r2SCAN+rVV10 predicts that ordered AgIn0.5Ga0.5TeSe in C2 has a cell volume (16 atoms) of 460.8 Å³ and a volume per atom of 28.80 Å³. PET-OMat-S (machine-learned potential) gives CoNi3Si4 in R3 a cell volume (hexagonal axes) of 269.9 Å³ and a number of atoms in the cell of 24. TM predicts that CuGa2PS2 in I-4m2 has a unit-cell volume of 227.7 Å³ and a number of formula units Z of 2. PBE+D3(BJ) gives BeSbSe3 in R-3 a unit-cell volume (hexagonal axes) of 663.6 Å³ and a number of atoms in the cell of 30. r2SCAN predicts that Ag2CuSbTe4 in I-42m has a unit cell volume (Z = 2) of 501.0 Å³. PBEsol+D3(BJ) predicts that SrCu3Ag2 in Imm2 has a volume of the conventional unit cell (Z = 2) of 198.4 Å³. r2SCANh gives Zn2HfSnW2O12 in P21212 a volume of the unit cell of 406.8 Å³ and a number of formula units Z of 2. HSE06 predicts that SnSi5C6 in P1 has a cell volume (12 atoms) of 138.6 Å³ and a volume per atom of 11.55 Å³.